r²SCAN gives LuCuS2 in P3m1 an elastic constant (C11) of 153 GPa, an elastic constant (C12) of 52.1 GPa, an elastic constant (C13) of 48.9 GPa, an elastic constant (C33) of 153 GPa, an elastic constant (C44) of 28.4 GPa and an elastic constant (C14) of 8.8 GPa.
r2SCAN+U gives CaNi$_{2}$F$_{6}$ in P-31m an elastic constant (C11) of 141 GPa, an elastic constant (C12) of 74.3 GPa, an elastic constant (C13) of 69.6 GPa, an elastic constant (C33) of 97.3 GPa, an elastic constant (C44) of 48.4 GPa and an elastic constant (C15) of 10.0 GPa.